Calculations on antipovite (Cu5O2(PO4)2) with r²SCAN+U+rVV10 yield a shear modulus of 48 GPa and a Young's modulus of 123 GPa.
Calculations on CuSb (P63/mmc, #194) with r²SCAN+rVV10 yield a shear modulus of 30 GPa and a Young's modulus of 83 GPa.
With r2SCAN, we obtain for Ni47RhGe16 (I4/mmm) a shear modulus of 98 GPa and a Young's modulus of 254 GPa.
With r2SCAN, we obtain for ZrIn2 (I41/amd) a shear modulus of 50.5 GPa, a Young's modulus of 128 GPa, a Poisson ratio of 0.27, a density of 8.02 g/cm³, a hydrostatic bulk modulus of 90.8 GPa and a universal anisotropy index of 0.08.
Calculations on HfPtAl (P-62m, #189) with r2SCAN yield a shear modulus of 46.5 GPa, a Young's modulus of 128 GPa, a Poisson ratio of 0.38, a density of 12.7 g/cm³, a hydrostatic bulk modulus of 174 GPa and a universal anisotropy index of 6.0.
With r2SCAN, we obtain for YHfN2 (R-3m) a shear modulus of 164 GPa and a Young's modulus of 396 GPa.
With r2SCAN, we obtain for ScCu3Al2 (P63/mmc, #194) a shear modulus of 68.5 GPa, a Young's modulus of 172 GPa, a Poisson ratio of 0.26, a density of 5.53 g/cm³, a hydrostatic bulk modulus of 117 GPa and a universal anisotropy index of 0.08.
Calculations on HfSe5 (Cmcm, #63) with r²SCAN+D4 yield a shear modulus of 14 GPa and a Young's modulus of 37 GPa.
Calculations on Mn4FeGa (Cm, #8) with r2SCAN yield a shear modulus of 48 GPa and a Young's modulus of 122 GPa.
With r2SCAN, we obtain for SrIr2Ga3 (Cmcm) a shear modulus of 51.0 GPa, a Young's modulus of 133 GPa, a Poisson ratio of 0.30, a density of 10 g/cm³, a hydrostatic bulk modulus of 107 GPa and a universal anisotropy index of 0.79.
With r2SCAN, we obtain for SrRhN (P42/mmc) a shear modulus of 50.6 GPa, a Young's modulus of 131 GPa, a Poisson ratio of 0.30, a density of 6.16 g/cm³, a hydrostatic bulk modulus of 96.3 GPa and a universal anisotropy index of 2.4.
Calculations on MgNb2Ru3 (P4/mmm, #123) with r2SCAN yield a shear modulus of 97.4 GPa, a Young's modulus of 247 GPa, a Poisson ratio of 0.27, a density of 9.08 g/cm³, a hydrostatic bulk modulus of 177 GPa and a universal anisotropy index of 0.14.
With r²SCAN+rVV10, we obtain for K3BaCoHf4O12 (P3m1) a shear modulus of 49 GPa and a Young's modulus of 131 GPa.
Calculations on SrAu2S2 (I41/amd, #141) with r²SCAN+rVV10 yield a shear modulus of 15.0 GPa, a Young's modulus of 40.6 GPa, a Poisson ratio of 0.35, a density of 7.64 g/cm³, a hydrostatic bulk modulus of 43.5 GPa and a universal anisotropy index of 2.2.
Calculations on ScO (P63/mmc) with r2SCAN yield a shear modulus of 131 GPa, a Young's modulus of 321 GPa, a Poisson ratio of 0.22, a density of 4.58 g/cm³, a hydrostatic bulk modulus of 191 GPa and a universal anisotropy index of 0.11.
Calculations on cryolite-type K3YF6 (P21/c, #14) with r2SCAN yield a shear modulus of 14 GPa and a Young's modulus of 37 GPa.
Calculations on La4Ni2InB6 (Cmmm) with r2SCAN yield a shear modulus of 33 GPa and a Young's modulus of 84 GPa.
With r²SCAN+U, we obtain for Co3Sb(PO4)4 (Pm) a shear modulus of 46.7 GPa, a Young's modulus of 110 GPa, a Poisson ratio of 0.18, a density of 4.09 g/cm³, a hydrostatic bulk modulus of 56.7 GPa and a universal anisotropy index of 0.35.
With r2SCAN, we obtain for Sc2WRu5B2 (P4/mbm, #127) a shear modulus of 124 GPa, a Young's modulus of 319 GPa, a Poisson ratio of 0.29, a density of 9.95 g/cm³, a hydrostatic bulk modulus of 254 GPa and a universal anisotropy index of 0.07.
With r2SCAN, we obtain for WC-type ZrSe a shear modulus of 77.7 GPa, a Young's modulus of 193 GPa, a Poisson ratio of 0.24, a density of 7.02 g/cm³, a hydrostatic bulk modulus of 124 GPa and a universal anisotropy index of 0.79.
With r2SCAN, we obtain for IrPd4In5 (P4/mmm) a shear modulus of 37.6 GPa, a Young's modulus of 104 GPa, a Poisson ratio of 0.38, a density of 11.5 g/cm³, a hydrostatic bulk modulus of 145 GPa and a universal anisotropy index of 2.8.
Calculations on Cu6AuZn2 (C2/m) with r2SCAN yield a shear modulus of 41.6 GPa, a Young's modulus of 114 GPa, a Poisson ratio of 0.37, a density of 10.4 g/cm³, a hydrostatic bulk modulus of 149 GPa and a universal anisotropy index of 2.5.
With r²SCAN+rVV10, we obtain for Cr2SeS3 (P3m1, #156) a shear modulus of 24.7 GPa, a Young's modulus of 61.7 GPa, a Poisson ratio of 0.25, a density of 4.34 g/cm³, a hydrostatic bulk modulus of 31.2 GPa and a universal anisotropy index of 5.7.
With r2SCAN, we obtain for Ti4CuZn3 (P4/mmm, #123) a shear modulus of 64.2 GPa, a Young's modulus of 163 GPa, a Poisson ratio of 0.27, a density of 6.21 g/cm³, a hydrostatic bulk modulus of 120 GPa and a universal anisotropy index of 1.3.
Calculations on ScB4 (P4/mbm, #127) with r2SCAN yield a shear modulus of 105 GPa, a Young's modulus of 265 GPa, a Poisson ratio of 0.26, a density of 3.12 g/cm³, a hydrostatic bulk modulus of 182 GPa and a universal anisotropy index of 2.1.
Calculations on BeZnSi2P4 (I-4, #82) with r²SCAN+rVV10 yield a shear modulus of 67 GPa and a Young's modulus of 164 GPa.
With r2SCAN, we obtain for FeGe3 (P-1, #2) a shear modulus of 45 GPa.
Calculations on Cr5Si3 (I4/mcm) with r2SCAN yield a shear modulus of 124 GPa and a Young's modulus of 287 GPa.
With r²SCAN+rVV10, we obtain for Pb2Bi2Te5 (P-3m1, #164) a shear modulus of 15 GPa and a Young's modulus of 38 GPa.
Calculations on Zr3NbCo8 (R3m, #160) with r2SCAN yield a shear modulus of 76 GPa and a Young's modulus of 199 GPa.
Calculations on La5B2O2N4 (C2/m, #12) with r2SCAN yield a shear modulus of 73 GPa and a Young's modulus of 187 GPa.
Calculations on V3O3(PO4) (R3m, #160) with r²SCAN+U yield a shear modulus of 44.5 GPa, a Young's modulus of 122 GPa, a Poisson ratio of 0.37, a density of 3.82 g/cm³, a hydrostatic bulk modulus of 152 GPa and a universal anisotropy index of 1.8.